Calculated properties

compound	space group	theory	other spins edge below the valence band top [eV]	other spins edge above the conduction band bottom [eV]
GdNa$_{3}$I$_{3}$Br$_{3}$	R3, rhombohedral	r2SCAN+rVV10	0.04	1.03
WCrLaCaO$_{6}$	Pc, monoclinic	r2SCAN+U	1.35	0.02
Ca2CrO4	C2	r2SCAN+U	0.15	0.12
UNaCs$_{2}$OF$_{5}$	I4mm, tetragonal	r2SCAN+U	2.63	0.63